At the LDA level, NaGaTe2 in No. 140 shows a cell volume of 434.2 Å³, a number of atoms in the cell of 16 and a volume per atom of 27.14 Å³.

According to r2SCAN, MgTlAlTe4 in I-4 has a cell volume V (Z = 2) of 485.2 Å³.

According to r2SCAN, Er$_{5}$Pt$_{3}$ in No. 193 has a unit cell volume of 364.0 Å³ and a number of formula units Z of 2.

At the SevenNet-l3i5 (machine-learned potential) level, CdZn$_{3}$Te$_{4}$ in No. 160 shows a volume of the conventional unit cell (hexagonal axes, 24 atoms) of 748.7 Å³.